Computed values

Crystal	Space group	Case	Functional	Resistivity from phonons at 300 K (in the basal plane) [μΩ cm]	Resistivity from phonons at 300 K (along c) [μΩ cm]	Electron-phonon coupling constant λ	Electrons' mean free path at 300 K [nm]
Pt$_{3}$Y$_{2}$Si	R$\bar{3}$m	at the lattice parameters of Y$_{2}$Rh$_{3}$Si	DFT (PBEsol)	32.95	12.89	0.404	6.671
Nb$_{3}$Mo$_{5}$	P4/mmm	-	DFT (r2SCAN)	4.030	5.441	0.211	21.18